DFT results

BaYAuSe3 (Cmcm) / r2SCAN+rVV10 / volume of the conventional unit cell: 633.6 Å³ / number of atoms in the cell: 24 / volume per atom: 26.40 Å³
InAlO₃ (P6₃/mmc) / r2SCAN+rVV10 / volume of the conventional unit cell: 108.0 Å³ / number of atoms in the cell: 10